DFT results

Formula	Symmetry	Case	experiment	Method	Remark	Result
Ta6NiRh5	Immm	-	-	DFT (r2SCAN)	-	λ at the reflectance dip 690 nm; dip reflectance 55 %
Ti$_2$VFe$_5$B$_2$	P4/mbm, tetragonal	-	-	DFT (r2SCAN)	-	B 2p orbital occupancy per atom 2.7; occupied B 2p band centre relative to E$_F$ -4.08 eV
HfNb$_2$Ru$_5$B$_2$	Cmmm, orthorhombic	-	-	DFT (r2SCAN)	-	PDOS(E$_F$) of hafnium 5d orbitals per eV per atom of Hf 0.13; PDOS(E$_F$) of niobium 4d orbitals per eV per atom of Nb 0.35; PDOS(E$_F$) of ruthenium 4d orbitals per eV per atom of Ru 0.19; PDOS(E$_F$) of boron 2p orbitals per eV per atom of B 0.089
Ba3SrTaNbO9	P3m1	-	-	r2SCAN+D3(BJ)-ATM	-	average ε$_∞$ 4.185; n$_{avg}$ (long-wavelength limit, mean over directions) 2.046; birefringence n$_∥$ − n$_⊥$ relative to the optic axis -0.063
YAgOSe	R$\bar{3}$m, rhombohedral	-	-	hybrid DFT (HSE06)	-	lowest q = 0 optical phonon frequency ν$_{opt}$ (minus sign if imaginary) 76.93 cm⁻¹
C$_{16}$H$_6$S$_6$	C2/c, monoclinic	-	-	rVV10	without LO-TO splitting	highest Γ-point phonon frequency 3158 cm⁻¹
C$_{12}$H$_{14}$N$_4$	P$\bar{1}$, triclinic	-	-	r2SCAN+rVV10	-	electron effective mass for density of states calculations 2.1 m_e; effective conduction band density of states (300 K) 7.8e+19 per cm³; splitting between the lowest and second-lowest conduction bands 1.30 eV; hole eff. mass 3.2 m_e; m$_h$* (DOS) 4.6 m_e; effective density of states in the valence band at room temperature 2.5e+20 per cm³
BiCuW$_2$O$_8$	P$\bar{1}$, triclinic	vacancy on the W sublattice (VW)	-	r2SCAN with HSE06 band edges	-	unpaired electron number in the q = -5 state 1; unpaired electron number in the q = -6 state 0.00
C6H16GeI2P2	P-1	-	-	r2SCAN with spin–orbit coupling	-	SOC-induced valence-band spin splitting 0.00 meV; linear-in-k valence-band spin-splitting parameter 0.00 eV Å; energy separation of the spin-split conduction bands 0.00 meV; linear spin-splitting coefficient of the conduction band 0.00 eV Å
Cs$_2$AuAs	Cmcm, orthorhombic	-	-	DFT (r2SCAN)	-	hole conductivity effective mass (directional harmonic mean) 0.982 m_e; Hill-averaged shear modulus G$_H$ 5.80 GPa; polycrystalline Young's modulus (Hill) 15.70 GPa; polycrystalline Poisson's ratio ν (Hill average) 0.352; v$_L$ (polycrystal) 2.057 km s⁻¹
SrTaNO2	Pmc21	+2% uniaxial strain along [010]	unstrained SrTaNO2 (I4/mcm): band gap 2.1 eV	LC-ωPBE	-	calculated bandgap energy 7.44 eV
IrGa3	P42/mnm	(111) surface, ending in Ga over half a plane of Ga and 2 Ga, from the bulk band edges	-	DFT (r2SCAN)	-	surface electron affinity (EA) 4.30 eV
Sr3AgAu3	C2/m	-	-	DFT (r2SCAN)	-	resistivity × MFP, worst axis 31.9 ×10⁻¹⁶ Ω m²
FeRhGa2	I4/mmm	-	-	DFT (r2SCAN)	-	elastic shear modulus 60 GPa; E 161 GPa
Cs$_2$PaNp$_3$O$_{12}$	P$\bar{1}$, triclinic	-	-	DFT (r2SCAN)	-	electron effective mass for density of states calculations 7.3 m_e; effective conduction band density of states (300 K) 4.9e+20 per cm³; energy offset of the next same-spin conduction band 0.06 eV; energy of the opposite-spin conduction band minimum above the CBM 0.04 eV; hole eff. mass 18 m_e; m$_h$* (DOS) 9.2 m_e
ordered InAs$_{0.4}$Sb$_{0.6}$	Imm2, orthorhombic	biaxially strained by -3% in the (001) plane	-	DFT (r2SCAN)	without LO-TO splitting	highest Γ-point phonon frequency 218 cm⁻¹
Ti$_2$VMn$_5$B$_2$	P4/mbm, tetragonal	-	-	DFT (r2SCAN)	-	Ti-site V$_{zz}$ -1.43 ×10²¹ V/m²; asymmetry parameter of the electric field gradient at Ti 0.85; absolute value of the nuclear quadrupole coupling constant of titanium 8.55 MHz; highest zero-field quadrupole resonance frequency of the Ti nuclei 1.69 MHz; V-site V$_{zz}$ -2.01 ×10²¹ V/m²; asymmetry parameter of the electric field gradient at V 0.00
Cs$_2$K$_2$OBr$_2$	I4/mmm, tetragonal	-	-	r2SCAN+rVV10	-	Br 4p orbital occupancy per atom 5.7; DOS-weighted average of E − E$_{VBM}$ over occupied Br 4p states -3.65 eV
La$_2$Pd$_5$Ge	I4mm, tetragonal	-	-	DFT (r2SCAN)	-	interband contribution to ε$_2$ at 0.5 eV 37; interband contribution to ε$_2$ at 0.75 eV 45; interband contribution to ε$_2$ at 1 eV 42; interband contribution to ε$_2$ at 1.25 eV 35; interband contribution to ε$_2$ at 1.5 eV 27; interband contribution to ε$_2$ at 2 eV 18
Sc$_2$AgAl$_2$	C2/m, monoclinic	-	-	DFT (r2SCAN)	-	volume 19.7 Å³ per atom
Na$_6$Mo$_{10}$O$_{33}$	P$\bar{1}$, triclinic	-	-	DFT (r2SCAN)	-	VB1–VB2 splitting 0.00 eV
GeCl$_4$	P2$_1$/c, monoclinic	-	-	r2SCAN+rVV10	-	[101]-direction electron mass 1.1 m_e; effective electron mass in the b direction 1.7 m_e; [10$\bar{1}$]-direction electron mass 1.7 m_e
K$_3$Ag$_2$	C2/c, monoclinic	-	-	r2SCAN+rVV10	-	net magnetization 0.00 μB per atom
Hf$_2$IrGa$_2$	P4/mnc, tetragonal	-	-	DFT (r2SCAN)	-	C$_{abs}$/V of a small sphere in water (400–700 nm) 11 μm²/μm³; C$_{abs}$/V of a small sphere in water (700–1350 nm) 3.3 μm²/μm³
CuSeO$_3$	P2$_1$/c, monoclinic	evaluated at temperature T = 300 K	-	r2SCAN+rVV10	-	median heat-carrier speed in the least thermally conductive direction 1.4 km s⁻¹; median lifetime of heat-carrying phonons along the direction of lowest thermal conductivity 16 ps
Gd$_2$Ge$_2$O$_7$	C2/m, monoclinic	-	-	DFT (r2SCAN)	-	Ge 4p orbital occupancy per atom 1.0; DOS-weighted average of E − E$_{VBM}$ over occupied Ge 4p states -3.59 eV; O 2p orbital occupancy per atom 5.0; DOS-weighted average of E − E$_{VBM}$ over occupied O 2p states -1.80 eV
alpha-VO(HPO$_4$)·2H$_2$O	-	-	-	r2SCAN+U+rVV10	-	V-site V$_{zz}$ 3.41 ×10²¹ V/m²; asymmetry parameter of the electric field gradient at V 0.50; absolute value of the nuclear quadrupole coupling constant of vanadium 4.29 MHz; highest zero-field quadrupole resonance frequency of the V nuclei 0.896 MHz; P-site V$_{zz}$ 1.99 ×10²¹ V/m²; asymmetry parameter of the electric field gradient at P 0.38
Hf$_5$CoZn$_4$	P4/mmm, tetragonal	-	-	DFT (r2SCAN)	-	spontaneous magnetization 0.091 T; spin polarisation at the Fermi level 46 %
Mn$_3$Fe(PO$_4$)$_4$	Pm, monoclinic	-	-	r2SCAN+U	-	electron effective mass for density of states calculations 3.9 m_e; effective conduction band density of states (300 K) 1.9e+20 per cm³; energy offset of the next same-spin conduction band 0.19 eV; energy of the opposite-spin conduction band minimum above the CBM 0.28 eV; hole eff. mass 1.7 m_e; m$_h$* (DOS) 3.6 m_e
Be(NO$_3$)F	R3, rhombohedral	-	-	r2SCAN+rVV10	-	calculated density 1.58 g/cm3; E$_{coh}$ 4.52 eV per atom
RbAg$_2$Br$_6$	C2/m, monoclinic	-	-	r2SCAN+rVV10	-	daylight transmittance of a 10 nm film 77 %; width of the energy range where the principal components of Re ε differ in sign 1.02 eV; average imaginary part of the interband relative permittivity (800–2500 nm) 1.4
PdCuAg	Cmcm, orthorhombic	-	-	DFT (r2SCAN)	-	absolute value of the nuclear quadrupole coupling constant of copper 8.16 MHz; highest zero-field quadrupole resonance frequency of the Cu nuclei 4.09 MHz; Ag-site V$_{zz}$ 0.93 ×10²¹ V/m²; asymmetry parameter of the electric field gradient at Ag 0.39